Calculated properties

Ga2BeSiN4 (space group I-42m, No. 121)
functional: PET-OMAD-S (machine-learned potential)
remark: without LO-TO splitting
top zone-centre optical mode: 771 cm⁻¹

Y8Ge3Se3S (space group R-3m, No. 166)
functional: r2SCAN+rVV10
ωp: 2.35 eV
rms band velocity at the Fermi level: 3.97 ×10⁵ m/s
product of resistivity and mean free path: 38.4 ×10⁻¹⁶ Ω m²
lowest plasma frequency ωp: 2.34 eV
maximum Drude plasma frequency: 2.38 eV
ρλ product along the best axis: 35.7 ×10⁻¹⁶ Ω m²